DFT results

Calculations on ScHf2Al9 (P4/mmm) with r²SCAN yield a reflectivity at 450 nm of 53 %, a reflectivity at 550 nm of 51 %, a reflectivity at 633 nm of 47 % and a reflectivity at 650 nm of 47 %.
Calculations on CaMgAuIn (C2/m) with r²SCAN yield a reflectivity at 450 nm of 63 %, a reflectivity at 550 nm of 59 %, a reflectivity at 633 nm of 57 % and a reflectivity at 650 nm of 57 %.